Simulation summary

* Tl₂HgSn₃Br₈ (R3m, rhombohedral): r²SCAN+rVV10 Tl 6s orbital occupancy per atom 2.0, normalized first moment of the occupied Tl 6s projected density of states about the VBM -4.50 eV, Tl 6p orbital occupancy per atom 0.8, Hg 5d orbital occupancy per atom 10, normalized first moment of the occupied Hg 5d projected density of states about the VBM -4.66 eV, Sn 5s orbital occupancy per atom 2.0
* Ba₂ZnO₃ (C2/c, monoclinic), K substituting for Ba, 8f site at (0.23, 0.21, 0.35), most favorable growth conditions for the defect: r²SCAN with HSE06 band edges (remark: further charges may be stable) energy of formation for net charge +1 with the electron chemical potential at the VBM 1.62 eV, energy of formation for net charge -1 with the electron chemical potential at the VBM 1.34 eV
* LuIn (Pm-3m, cubic): r²SCAN+rVV10 ΔE_f -0.49 eV/atom
* V3WFe2 (P4/mmm): r²SCAN + spin-orbit coupling spin contribution to the magnetization 0.23 T
* Sr2UO2N2 (I4/mmm): r²SCAN shifted to the HSE06 gap long-wavelength index of refraction 2.37, optical dielectric constant 5.64, real part of the complex refractive index at 589 nm 2.58, birefringence Δn at long wavelengths 0.357, optical anisotropy Δn (589 nm) 0.538, direct optical absorption onset E_onset at 1 μm⁻¹ 2.55 eV
* β-molybdenum disilicide (P6₂22, hexagonal): HSE06 + spin-orbit coupling Seebeck coefficient α at 300 K without doping -46 μV K⁻¹, Seebeck coefficient α at 600 K without doping -3 μV K⁻¹, Seebeck coefficient α at 900 K without doping 41 μV K⁻¹
* La₃Mg₄Ni₄ (Immm, orthorhombic): r²SCAN bulk modulus 59 GPa
* Sc₅HfAu₆ (Immm, orthorhombic): r²SCAN width of the hyperbolic region 0.00 eV, average interband dielectric loss factor ε″ over the 800–2500 nm band 24
* In₃AsP₂ (Cc, monoclinic), H interstitial, at the chemical potential limit most favorable to the defect: r²SCAN+rVV10 with HSE06 band edges energy of defect formation with the Fermi level at the gap centre 1.47 eV
* Ti6GaSi (P-6m2): MS2 ΔE_f -0.39 eV/atom
* CuIn₀.₅Al₀.₅Te₂ (I-42d, tetragonal), random mixed crystal: r²SCAN+rVV10 average indium–tellurium nearest-neighbour (NN) separation 2.80 angstrom, average aluminum–tellurium nearest-neighbour (NN) separation 2.64 angstrom
* Tb2O2Te (I4/mmm): r²SCAN + spin-orbit coupling intrinsic electrical conductivity divided by the relaxation time at 900 K 0.0027 ×10¹⁸ per Ω m s
* Ir₉HgSn₈Bi₂ (P-3m1, trigonal), (0001) facet, terminated at a different atomic plane: r²SCAN surface energy per unit area 0.21 J m-2
* C₁₉H₁₃CoNO₅ (C2/c, monoclinic): r²SCAN+rVV10 m_e* 2.40 m_e
* CuBe2BS4 (P-42m): HISS calculated HISS band gap 3.11 eV, calculated smallest vertical gap relative to the band gap E_g, both from HISS 0.22 eV
* amorphous Si₀.₇₉Ba₀.₂₁O₀.₅₃N₀.₈₄: r²SCAN (remark: a learned potential made the glass) zero-frequency dielectric constant 9.335